{"formula": "orthorhombic Si2 Te1", "sg": "Cmcm", "xc": "r²SCAN+rVV10", "unit cell volume (12 atoms) [Å³]": 310.8}
{"formula": "tetragonal Mo1 Pt3", "sg": "I4/mmm", "xc": "EAM (force field)", "unit cell volume (Z = 2) [Å³]": 122.8}
{"formula": "zinc-blende GaP", "sg": "F-43m", "xc": "GFN1-xTB (tight binding)", "unit cell volume [Å³]": 180.3, "number of formula units Z": 4, "volume per atom [Å³]": 22.54}
{"formula": "UTc3C", "sg": "Pm-3m", "xc": "DFT-r2SCAN", "unit cell volume [Å³]": 71.50, "number of atoms in the cell": 5}
{"formula": "orthorhombic ordered Ta0.5Nb2.5GaN", "sg": "Amm2", "xc": "DFT-PBEsol", "unit cell volume (20 atoms) [Å³]": 284.3}
{"formula": "Tl2MnGeSe4", "sg": "I-42m", "xc": "r²SCAN+rVV10", "unit cell volume [Å³]": 419.7, "number of atoms in the cell": 16}
{"formula": "orthorhombic Hg1 Mn1", "sg": "Pnma", "xc": "DFT-PBE", "unit cell volume [Å³]": 145.4, "number of atoms in the cell": 8, "volume per atom [Å³]": 18.18}
{"formula": "orthorhombic Pd9 Si2", "sg": "Pnma", "xc": "DFT-PBEsol", "unit cell volume (Z = 4) [Å³]": 627.0}
{"formula": "KNbS2", "sg": "P63/mmc", "xc": "DFT-PBE", "unit cell volume [Å³]": 162.3, "number of atoms in the cell": 8}
{"formula": "monoclinic Ag2 Cd1 Ge1 S3 Te1", "sg": "Pm", "xc": "DFT-PBEsol", "unit cell volume [Å³]": 388.1, "number of atoms in the cell": 16}
{"formula": "monoclinic ordered Cu2Al0.5Ga0.5S3", "sg": "Cm", "xc": "DFT-HSE06", "unit cell volume (24 atoms) [Å³]": 443.2, "volume per atom [Å³]": 18.47}
{"formula": "PtAu7", "sg": "Fm-3m", "xc": "DFT-r2SCAN", "unit cell volume (32 atoms) [Å³]": 550.4, "volume per atom [Å³]": 17.20}